WC predicts that the BaCaPb(101) surface [P4/nmm, tetragonal] (17.8 Å film) (remark: doubtful: it includes the strain energy of another functional's geometry) has a surface formation energy of 0.78 J/m2.
DFT (r2SCAN) gives LiYbAlF₆ [P3̄1c, trigonal] a bulk elastic modulus of 74 GPa.
DFT (r2SCAN) gives Sc₂MoC₃ [Pbam, orthorhombic] a maximum ρλ over the transport axes of 53.9 ×10⁻¹⁶ Ω m².
r2SCAN shifted to the HSE06 gap predicts that EuZnH4 [Pnma] has a refractive index for 589 nm light polarised parallel to the a-axis of 3.01, a refractive index along the b axis at 589 nm of 3.07 and a nc(589 nm) of 2.86.
DFT (r2SCAN) predicts that Ir₂GeSi [P4/nmm, tetragonal] has a calculated band-gap energy of 0.00 eV.
r2SCAN+U predicts that Fe₉O₁₀ [P1̄, triclinic] has a magnetization M of 0.00 μB per atom.
PET-MAD-S 1.6 (machine-learned potential) gives BaYPt₂ [P4/mmm, tetragonal] an average volume per atom of 24.6 Å^3/atom.
r2SCAN+rVV10 gives YSeI [Pmmn, orthorhombic] an electric field gradient Vzz at Y of -0.75 ×10²¹ V/m², an EFG asymmetry parameter η at the Y site of 0.47, an electric field gradient Vzz at Se of 1.64 ×10²¹ V/m², an EFG asymmetry parameter η at the Se site of 0.31, an electric field gradient Vzz at I of -13.4 ×10²¹ V/m² and an EFG asymmetry parameter η at the I site of 0.17.